Task: estimate the r2SCAN+D4 result for Bi$_{2}$SeS$_{2}$ (space group R$\bar{3}$m).
Answer: lattice mismatch strain with hexagonal BN(0001) for the best simple match that retains symmetry 6.36 %